Simulation summary

compound & symmetry & method & result \\
\hline
Ca4Au3Sn & Pmm2 & r2SCAN & states at the Fermi level per eV per atom of its element (Ca 3d) 0.37; states at the Fermi level per eV per atom of its element (Au 5d) 0.033; states at the Fermi level per eV per atom of its element (Sn 5s) 0.018; states at the Fermi level per eV per atom of its element (Sn 5p) 0.64 \\
Ag1 C1 Ti2 & P6$_{3}$/mmc, #194 & r2SCAN & states at the Fermi level per eV per atom of its element (Ti 3d) 0.96; states at the Fermi level per eV per atom of its element (Ag 4d) 0.064; states at the Fermi level per eV per atom of its element (C 2p) 0.070 \\
MgAg5Zn2Ga & Cmc21 & r2SCAN & states at the Fermi level per eV per atom of its element (Ag 4d) 0.047; states at the Fermi level per eV per atom of its element (Zn 3d) 0.005; states at the Fermi level per eV per atom of its element (Ga 4s) 0.084; states at the Fermi level per eV per atom of its element (Ga 4p) 0.54 \\
Ni2 Rh2 W1 & C2/m, #12 & r2SCAN & states at the Fermi level per eV per atom of its element (W 5d) 0.80; states at the Fermi level per eV per atom of its element (Ni 3d) 1.25; states at the Fermi level per eV per atom of its element (Rh 4d) 0.97 \\